At the r2SCAN with HSE06 band edges level, a Si_i center in 4H-carborundum (at the chemical potential limit most favorable to the defect) (remark: further charges may be stable) shows a ΔEf(q = +4) with the Fermi energy at the VBM of 2.47 eV, a ΔEf(q = +3) with the Fermi energy at the VBM of 3.96 eV, a ΔEf(q = +2) with the Fermi energy at the VBM of 4.93 eV, a ΔEf(q = +1) with the Fermi energy at the VBM of 7.73 eV and a ΔEf(q = 0) with the Fermi energy at the VBM of 9.98 eV. According to HSE06 hybrid DFT, Nb4Ta (R-3m, No. 166) has a lowest Γ-point phonon frequency excluding acoustic modes (imaginary reported as negative) of 113.7 cm^-1.